Computed values

BiOI bilayer by r2SCAN+rVV10 => work of separation 0.274 J/m², shear stiffness 14.6 GPa/nm, gap between the layers' outermost nuclei 3.134 Å
Ba2TiO4 (001) covered by TiC (100) by r2SCAN+rVV10 (remark: this method failed a lab check: work of separation) => work of separation 0.628 J/m²
TiN (001)/N-terminated Ta2N (0001) interface by r2SCAN+rVV10 => work of separation 2.03 J/m², work of adhesion (at most twice the metal's surface energy) 2.03 J/m², spacing 1.96 Å
TaC (100) covered by TiB2 (10-11), coincidence cell 2 by r2SCAN+rVV10 => work of separation 2.47 J/m², shortest distance across 1.61 Å, contact potential 1.03 eV
NbO2 (101) covered by Pt (111) by r2SCAN+rVV10 (remark: this method failed a lab check: work of separation) => work of separation 2.11 J/m²
Ba5Sb4 (100) covered by BaS (100), coincidence cell 2 by r2SCAN+rVV10 => work of separation 0.452 J/m², shortest distance across 3.26 Å, interface dipole -1.44 eV
Lu2O3 (110) covered by BaI2 (101) by r2SCAN+rVV10 => work of separation 0.711 J/m², shortest distance across 2.46 Å, interface dipole 0.426 eV
CdF2 (111) covered by MoSi2 (001) by r2SCAN+rVV10 (remark: this method failed a lab check: work of separation) => work of separation 1.13 J/m²
CoPt (001) covered by LaCuO3 (01-12) by r2SCAN+rVV10 => work of separation 4.71 J/m², shortest distance across 1.85 Å, contact potential 1.82 eV
Pnma Ir2Si(001) on P-6m2 WC(10-11), fit 3 by r2SCAN+rVV10 => work of separation 5.11 J/m², shortest distance across 1.99 Å, contact potential 0.729 eV
Ag (001)/N-terminated tungsten carbide-structured TaN (0001) interface by r2SCAN+rVV10 => work of separation 1.88 J/m², work of adhesion (at most twice the metal's surface energy) 1.88 J/m², contact angle 63.0 degrees, spacing 2.00 Å
Ni2In3 (10-10) covered by TbHg (111) by r2SCAN+rVV10 => work of separation 2.79 J/m², shortest distance across 2.71 Å, contact potential -1.56 eV
Pnma SrH2(001) on Cmc21 Ag2GeS3(010) by r2SCAN+rVV10 => work of separation 1.30 J/m², shortest distance across 1.60 Å, interface dipole -1.42 eV
P63/m PrBr3(10-11) on I4/mmm Ba2SnO4(001) by r2SCAN+rVV10 => work of separation 0.24 J/m², shortest distance across 3.25 Å, interface dipole 0.40 eV
cubic SrZrO3 (100) covered by PrHg (100) by r2SCAN+rVV10 (remark: this method failed a lab check: work of separation) => work of separation 1.93 J/m²
Nb2AlC (0001) covered by Ta2AlC (0001) by r2SCAN+rVV10 => work of separation 6.56 J/m², shortest distance across 3.04 Å, contact potential 0.285 eV
Nb(110) on TaN(10−10) (tungsten carbide structure) by r2SCAN+rVV10 (remark: this method failed its lab check) => work of separation 3.85 J/m², work of adhesion (at most twice the metal's surface energy) 3.85 J/m², contact angle 56 degrees
In4Sn3O12 (01-1) covered by K3Bi (10-11) by r2SCAN+rVV10 => work of separation 0.997 J/m², shortest distance across 2.47 Å, interface dipole -2.90 eV
Fm-3m Ir(100) on Pm-3m Cu3Au(100), fit 2 by r2SCAN+rVV10 => work of separation 5.40 J/m², shortest distance across 2.64 Å, contact potential 1.16 eV
C2/m TiO(20-1) on Fmmm Rb2P3(111) by r2SCAN+rVV10 (remark: this method failed a lab check: work of separation) => work of separation 1.10 J/m²
CaAgP (10-10) covered by MoO3 (100) by r2SCAN+rVV10 => work of separation 1.14 J/m², shortest distance across 1.64 Å, interface dipole 2.75 eV
Pn-3m Cu2O(111) on Fddd Ag2SO4(001) by r2SCAN+rVV10 => work of separation 1.30 J/m², shortest distance across 1.89 Å, interface dipole 0.382 eV
KZnF3 (100) covered by trigonal La2O3 (0001) by r2SCAN+rVV10 => work of separation 1.07 J/m², shortest distance across 1.91 Å, interface dipole -0.39 eV
MoO3 (100) covered by Na2O (110) by r2SCAN+rVV10 => work of separation 0.721 J/m², shortest distance across 2.27 Å, interface dipole -2.56 eV
P63/mmc MoSe2(0001) on I4/mmm Bi2O2Se(112) by r2SCAN+rVV10 => work of separation 0.397 J/m², shortest distance across 3.37 Å, interface dipole 0.100 eV
Cu3Ge (001) covered by Sn (110), coincidence cell 2 by r2SCAN+rVV10 => work of separation 1.55 J/m², shortest distance across 2.60 Å, contact potential -0.194 eV
BaTe2 (112) covered by AuSn4 (010) by r2SCAN+rVV10 (remark: this method failed a lab check: work of separation) => work of separation 0.58 J/m²
In4Te3 (100) covered by MgTe (10-10) by r2SCAN+rVV10 => work of separation 0.444 J/m², shortest distance across 2.83 Å, interface dipole 0.547 eV
F-43m ZnTe(110) on P-3m1 CaMg2As2(10-11) by r2SCAN+rVV10 => work of separation 0.336 J/m², shortest distance across 2.54 Å, interface dipole 0.922 eV
InAs (110) covered by α-W (110) by r2SCAN+rVV10 (remark: this method failed a lab check: work of separation) => work of separation 2.29 J/m²
SnO2 (100) covered by GdNbO4 (110) by r2SCAN+rVV10 => work of separation 1.39 J/m², shortest distance across 2.05 Å, interface dipole -2.07 eV
CaPdF6 (01-12) covered by Ba3V2O8 (0001) by r2SCAN+rVV10 => work of separation 0.39 J/m², shortest distance across 2.52 Å, interface dipole -2.12 eV